r2SCAN with HSE06 band edges predicts that interstitial H in Mg<sub>2</sub>TaN<sub>3</sub> [#12] (under the most favorable growth conditions for the defect) has a formation energy E<sub>f</sub> of the defect with charge +1 for a Fermi level at the top of the valence band of -0.19 eV and a formation energy E<sub>f</sub> of the defect with charge 0 for a Fermi level at the top of the valence band of 1.94 eV. r2SCAN gives SrZnF<sub>4</sub> [#14] a B/G ratio of 2.66, a speed of sound (longitudinal) of 5.13 km s⁻¹, a sound velocity v<sub>T</sub> (shear mode) of 2.57 km s⁻¹, a Debye sound velocity v<sub>D</sub> of 2.88 km s⁻¹, a Debye temperature (Θ<sub>D</sub>) of 358 K and a theoretical minimum κ<sub>L</sub> of 1.0 W/(m K). r2SCAN predicts that Chevrel-phase Mo<sub>3</sub>Se<sub>4</sub> (at 300 kelvin) (remark: metallic, and in good metals electrons carry most of the heat; the lattice part leaves out scattering by electrons, so may be too high) has a lattice heat conductivity of 3.6 W/(m K), a lattice thermal conductivity κ<sub>pure</sub> of isotopically pure material of 3.6 W/(m K), a κ<sub>L</sub> at 100 nm grain size of 2.1 W/(m K), a thermal diffusivity due to phonons of 2.1 mm²/s, a constant-volume heat capacity of 1.75 MJ/(m³ K) and a C<sub>v</sub>-weighted anharmonic phonon linewidth as % of frequency of 1.8. r2SCAN+U gives BaV<sub>13</sub>O<sub>18</sub> [#1] a magnetic polarization J of 0.10 T. r2SCAN+rVV10 predicts that Ba<sub>4</sub>AgZn [#123] has a magnetic polarization J of 0.031 T and a P(E<sub>F</sub>) of -1 %. r2SCAN gives La4Cu3MoO12 [P21/m] an elastic stiffness C44 of 50.7 GPa, an elastic stiffness C55 of 45.3 GPa, an elastic stiffness C66 of 48.0 GPa, an elastic stiffness C15 of -0.7 GPa, an elastic stiffness C25 of 0.0 GPa and an elastic stiffness C35 of -0.2 GPa. r2SCAN with spin–orbit coupling predicts that Ag3Rh(PO4)2 [C2/m] has a Seebeck coefficient along the maximum-conductivity direction at zero doping and T = 900 K of -502 μV/K, a Seebeck coefficient S of the undoped material at 900 K along the axis of second-highest conductivity of -453 μV/K and a thermopower S at 900 K (undoped, direction of third-highest electrical conductivity) of -481 μV/K. r2SCAN gives ordered Mg<sub>0.75</sub>Zn<sub>0.25</sub>O [#221] a vibrational Helmholtz free energy at 50 K of 68 meV/atom, a vibrational Helmholtz free energy at 100 K of 67 meV/atom, a vibrational Helmholtz free energy at 200 K of 62 meV/atom, a vibrational Helmholtz free energy at 298 K of 49 meV/atom, a vibrational Helmholtz free energy at 600 K of -26 meV/atom and a vibrational Helmholtz free energy at 1000 K of -181 meV/atom. MS1 predicts that AgCo<sub>4</sub> [#87] ((001) biaxial strain, ε = +3%) has a near-Fermi-level density of states (DOS, window half-width ≈ 0.2 eV) of 0.704 states/eV per atom, a spin polarization near the Fermi level of -58.46 % and a largest single-site spin moment (m<sub>max</sub>) of 1.839 μB. r2SCAN predicts that Zr<sub>2</sub>PtZn<sub>16</sub> [#160] has an average volume per atom of 14.7 Å^3/atom. r2SCAN+rVV10 gives CaAu<sub>2</sub>GeS<sub>4</sub> [#23] a magnitude of the Ge quadrupole coupling constant of 2.68 MHz, a highest zero-field quadrupole resonance frequency of the Ge nuclei of 0.417 MHz, an EFG V<sub>zz</sub> (S) of -12.6 ×10²¹ V/m², an EFG asymmetry parameter η at the S site of 0.91, a magnitude of the S quadrupole coupling constant of 21.1 MHz and a highest zero-field quadrupole resonance frequency of the S nuclei of 11.9 MHz. r2SCAN+rVV10 gives BaZnCl<sub>4</sub> [#60] (at 300 kelvin) a κ<sub>L</sub>,a of 0.89 W/(m K), a lattice contribution to the b-axis thermal conductivity of 0.58 W/(m K) and a κ<sub>L</sub>,c of 0.55 W/(m K). r2SCAN+rVV10 with HSE06 band edges gives the interface between Pt(001) and tetragonal zirconia-structured ZrO<sub>2</sub>(001) an n-type barrier height of 2.00 eV. r2SCAN gives TaRhSn [F-43m] a per-atom electron population of the occupied Sn(5p) states of 3.0 and a Sn 5p-band center vs. VBM (occupied states) of -2.62 eV. G0W0 from r2SCAN gives Li<sub>3</sub>Ag<sub>2</sub> [#123] a τ<sub>e</sub> at 2 eV (G₀W₀) of 4.5 fs, a mean free path for inelastic scattering of 2 eV electrons at the G0W0 level of 5.0 nm, a mean free path for inelastic scattering of 5 eV electrons at the G0W0 level of 1.05 nm, an inelastic lifetime τ of 2 eV holes in the G0W0 approximation of 4.3 fs and a G0W0 hole inelastic mean free path at 2 eV of 4.1 nm. r2SCAN+rVV10 predicts that ordered Ga<sub>0.5</sub>Al<sub>0.5</sub>PS<sub>4</sub> [#16] has a formation energy of -0.57 eV/atom. r2SCAN with spin–orbit coupling gives holes in the valence band of CaAg<sub>2</sub>GeSe<sub>4</sub> [#23] (remark: The undoped crystal's own electrons and holes change the coefficient by 10 μV/K or more up to 10¹⁸ per cm³ at 300 K, up to 10¹⁹ at 600 K and up to 10¹⁹ at 900 K, and the second set's often at heavier doping and lower temperature too. Those values hang on the gap, and on giving electrons and holes the same relaxation time. r2SCAN usually makes a gap too narrow. HSE06 gives these bands a gap of 0.63 eV) a Seebeck coefficient (1e+18 cm⁻³ doping, 600 K) of 37 μV/K, a Seebeck coefficient (1e+19 cm⁻³ doping, 600 K) of 210 μV/K and a Seebeck coefficient (1e+20 cm⁻³ doping, 600 K) of 110 μV/K. HSE06 predicts that the Mo 3d5/2 core level of MoO3 [Cmcm] has a binding energy with respect to the top of the valence band of 229.17 eV. r2SCAN predicts that TiPdZn [#194] (remark: metallic, and in good metals electrons carry most of the heat) has a B/G ratio of 2.64, a speed of sound (longitudinal) of 5.21 km s⁻¹, a sound velocity v<sub>T</sub> (shear mode) of 2.62 km s⁻¹, a Debye sound velocity v<sub>D</sub> of 2.93 km s⁻¹, a Debye temperature (Θ<sub>D</sub>) of 356 K and a theoretical minimum κ<sub>L</sub> of 0.97 W/(m K). HSE06 predicts that a neutral Mn vacancy in Fr2MnCl4 [I4/mmm] (28-atom cell) has an average outward displacement of the defect's nearest neighbors of 0.372 Å and a largest host-atom relaxation distance of 0.423 Å. r2SCAN gives the (0001) Co<sub>3</sub>Ru surface [#187] (Ru termination above Co) an electron work function of 5.18 eV. PBEsol+DMFT predicts that S on the Se site in Sr<sub>2</sub>Mn<sub>2</sub>OSe<sub>2</sub>F<sub>2</sub> [#139] (sublattice concentration 1/8) has a largest lasting magnetic moment of any d shell in the paramagnetic regime of 4.789 μB and an instantaneous d-shell moment (maximum over sites) of 4.811 μB. r2SCAN+rVV10 gives InGeSe<sub>3</sub> [#162] (at 600 kelvin) a κ<sub>L</sub>,a of 2.2 W/(m K), a lattice contribution to the b-axis thermal conductivity of 2.2 W/(m K) and a κ<sub>L</sub>,c of 0.65 W/(m K). HSE06 gives KLa<sub>2</sub>Ga<sub>3</sub>GeAs<sub>4</sub>O<sub>2</sub> [#11] a theoretical min. direct gap of 0.79 eV, a crystallographic density D<sub>x</sub> of 5.22 g/cm3 and a decomposition energy (negative if stable) of 5 meV/atom. r2SCAN with spin–orbit coupling predicts that ThGeSe [#139] (remark: The undoped crystal's own electrons and holes change the coefficient by 10 μV/K or more up to 10²¹ per cm³ at 300 K, up to 10²¹ at 600 K and up to 10²¹ at 900 K, and the second set's often at heavier doping and lower temperature too. Those values hang on the overlap, and on giving electrons and holes the same relaxation time. r2SCAN can close a real gap) has an undoped Seebeck coefficient at 300 K in the density-of-states scattering model of 24 μV/K, an undoped Seebeck coefficient at 600 K in the density-of-states scattering model of 40 μV/K and an undoped Seebeck coefficient at 900 K in the density-of-states scattering model of 39 μV/K. r2SCAN gives 119Sn Mössbauer spectroscopy of Ca<sub>2</sub>Zn<sub>2</sub>Sn [#71] a Sn isomer shift δ (vs. CaSnO<sub>3</sub> or SnO<sub>2</sub>) of 1.74 mm/s, a nuclear quadrupole splitting of Sn of 0.22 mm/s, an EFG V<sub>zz</sub> (Sn) of -2.59 ×10²¹ V/m² and an EFG asymmetry parameter η at the Sn site of 0.11. r2SCAN predicts that Pb<sub>3</sub>Ti<sub>2</sub>SnO<sub>9</sub> [#8] (uniaxial strain ∥ [001]: -4.5%) has a theoretical E<sub>g</sub>^dir of 2.851 eV. r2SCAN predicts that Mn<sub>2</sub>Pd [#63] has a largest atomic magnetic moment of 4.01 μB, a magnetic polarization J of 0.00 T, a magnitude of the spin polarization at the Fermi level of 0.00 % and an energy change from FM to the most stable non-FM ordering of -199 meV per magnetic atom. HSE06 gives C on the O site complexed with an O vacancy defect in bixbyite indium sesquioxide [#206] (remark: C_O–v_O(+6) may not be converged; the host may rearrange around C_O(+4)) an E<sub>bind</sub> (C<sub>O</sub><sup>+4</sup> + Vac<sub>O</sub><sup>+2</sup> → (C<sub>O</sub>-Vac<sub>O</sub>)<sup>+6</sup>, positive means attraction) of -1.58 eV. r2SCAN predicts that AgC<sub>4</sub>PN<sub>4</sub>F<sub>2</sub> [#57] has a B/G ratio of 3.91, a speed of sound (longitudinal) of 2.59 km s⁻¹, a sound velocity v<sub>T</sub> (shear mode) of 1.13 km s⁻¹, a Debye sound velocity v<sub>D</sub> of 1.28 km s⁻¹, a Debye temperature (Θ<sub>D</sub>) of 145 K and a theoretical minimum κ<sub>L</sub> of 0.39 W/(m K). r2SCAN gives Ca3Sn5 [Cmcm] an absorptive part of the interband relative permittivity at 0.5 eV of 43, an absorptive part of the interband relative permittivity at 0.75 eV of 45, an absorptive part of the interband relative permittivity at 1 eV of 33, an absorptive part of the interband relative permittivity at 1.25 eV of 32, an absorptive part of the interband relative permittivity at 1.5 eV of 32 and an absorptive part of the interband relative permittivity at 2 eV of 29. r2SCAN predicts that Dy2Au3Ga5 [Cmc21] has an average volume per atom of 18.9 Å^3/atom.